{"compound": "K3(SeO4)F", "space_group": "I4/mcm", "system": "F on O's site, in the growth that favours it most", "method": "r2SCAN with HSE06 band edges", "energy of defect formation with the Fermi level at the gap centre [eV]": 1.44}